Calculated properties

Compound & Symmetry & System & Theory & Calculated photodiode band gap [eV] \\
\hline
Si11As4 & F-43m & wavelength: 850, thickness: 600, diameter: 5, bias: 1.2, gap: HSE06, bands: hse06 & HSE06, with r²SCAN's spin-orbit correction & 1.04 \\